DFT results

AlHfSc2 (space group P4/mmm) by PET-MAD-S 1.6 (machine-learned potential) → softest optical mode frequency at q = 0 (negative if unstable) 135.6 1/cm
Ge4MgSe5 (space group C2/m) by PBEsol → softest optical mode frequency at q = 0 (negative if unstable) -29.30 1/cm